CuFeAlO₄ [#4] by r2SCAN+U => elastic shear modulus 53.7 GPa, Young's modulus of elasticity 148 GPa, lateral contraction ratio ν 0.38, ρ_calc 5.03 g/cm³, bulk modulus 196 GPa, A^U 6.5
BaInN [C2/m] by HSE06 => calculated E_gap 0.00 eV
SrCuInS₃ [#11], antisite In on the Cu sublattice (In_Cu) by r2SCAN with HSE06 band edges => unpaired-electron count n_unp at a net charge of +2 0.00, unpaired-electron count n_unp at a net charge of +1 1, unpaired-electron count n_unp at a net charge of 0 0.00
PbSe [I4/mmm] by LDA => maximum zone-centre vibrational frequency of the computational cell 135.9 cm^-1
Co7PdNi2 [P3m1] by SevenNet-l3i5 (machine-learned potential) => G_Hill 72.56 GPa, Hill-averaged Young's modulus 195.5 GPa, C11 329.1 GPa, C12 196.4 GPa, C13 125.5 GPa, C33 363.9 GPa
Ca₄Ni₂RuC₅ [#5], (1 0 0) slab, ISPIN = 1 by r²SCAN => electron work function 2.01 eV
ordered PbS₀.₂₅Se₀.₅Te₀.₂₅ [#121] by SCAN0 => calculated E_gap 1.66 eV
La₈RhAu₅ [#82] by r²SCAN => DOS at EF 1.23 per eV per atom